[MACE-MPA-0 (machine-learned potential)] Mo1 N2 Ti1 in P-6m2, #187: volume of the conventional unit cell (4 atoms) = 39.31 Å³
[r²SCAN] Fe1 Ir1 in R-3m, #166: unit cell volume (hexagonal axes, Z = 3) = 79.86 Å³
[LAK] TiAl3-type TaNi3: unit-cell volume (Z = 2) = 100.9 Å³
[r²SCAN+rVV10] Ca2 N1 Na2 in P-3m1, #164: unit-cell volume (5 atoms) = 141.8 Å³
[PBEsol] La3 N6 W2 in I4/mmm, #139: cell volume = 313.3 Å³, number of formula units Z = 2
[vdW-DF-cx] Ag10 Au1 Pt1 in Fmmm, #69: volume of the conventional unit cell = 810.4 Å³, number of atoms in the cell = 48
[r²SCAN] Ge3 Te8 Ti1 in P2, #3: conventional cell volume = 360.1 Å³, number of formula units Z = 1
[PBEsol] TiCd in P4/nmm: unit cell volume (4 atoms) = 72.70 Å³, volume per atom = 18.18 Å³
[HSE06] Al2 Cu1 I1 Se3 in Cm, #8: unit-cell volume = 360.4 Å³, number of atoms in the cell = 14
[HSE06] Cd2 I1 P3 in C2/c, #15: cell volume V (Z = 4) = 581.4 Å³, volume per atom = 24.22 Å³
[r²SCAN] Al1 F1 Ge3 H1 K1 Mg6 O14 in P-1, #2: conventional cell volume (54 atoms) = 635.6 Å³
[BLYP] orthorhombic SrZrO3 in Pnma, #62: unit cell volume (Z = 4) = 290.4 Å³
[PET-OMat-S (machine-learned potential)] Cr2 Mn1 in C2/m, #12: unit-cell volume = 136.7 Å³, number of atoms in the cell = 12
[r²SCAN+U] F4 Fe1 Tl1 in P2_1/m, #11: unit cell volume = 192.7 Å³, number of atoms in the cell = 12
[r²SCAN] C4 Cr1 Sc3 in P6_3/mmc, #194: unit cell volume (Z = 2) = 187.2 Å³, volume per atom = 11.70 Å³
[r²SCAN] Co1 Cr2 Ge1 in F-43m, #216 (remark: doubtful): unit cell volume (16 atoms) = 201.9 Å³